DFT results

- Mg2RhCu3 [R-3m]: optB86b-vdW volume of the conventional unit cell (hexagonal axes) 263.0 Å³, number of atoms in the cell 18
- BiGaO3 [Pcca]: HSE06+D3 volume of the conventional unit cell (Z = 4) 270.4 Å³, volume per atom 13.52 Å³
- La2O6ScY [P-6m2]: MS2 volume of the conventional unit cell (10 atoms) 195.3 Å³
- Hf2Ru [I4/mmm]: MACE-MPA-0 (machine-learned potential) volume of the conventional unit cell 112.1 Å³, number of formula units Z 2
- Si7Ge [P-43m]: DFT-PBE volume of the conventional unit cell (8 atoms) 167.1 Å³
- B2 AgMg: DFT-PBEsol volume of the conventional unit cell 35.36 Å³, number of atoms in the cell 2
- ordered Ge0.1Si0.9 [I-4m2]: Tersoff (force field) volume of the conventional unit cell 405.5 Å³, number of atoms in the cell 20
- Al4Ca2Ga3Li [P-4m2]: MACE-MPA-0 (machine-learned potential) volume of the conventional unit cell (10 atoms) 200.9 Å³